First-principles data

formula; symmetry; system; method; remark; E_form [eV]
Ni₂P₂O₇; C2/m, #12; neutral missing O atom (site 2 of 3), 33-atom cell, from the pure elements; GGA-PBEsol; not the ground state; 4.1
Mo3S5Te; -; neutral Mo vacancy (next to 6 S) in a sheet, 27-atom cell, from the pure elements; GGA-PBEsol; -; 7.2
CsBeBr₃; C2/m, #12; neutral missing Cs atom, 40-atom cell, from the pure elements; r²SCAN+SOC; doubtful: it includes the strain energy of another functional's geometry; 5.5
InAl₃B₂P₆; P1, #1; neutral missing Al atom (site 2 of 3), 24-atom cell, from the pure elements; HSE06 hybrid DFT; doubtful: it includes the strain energy of another functional's geometry; 3.4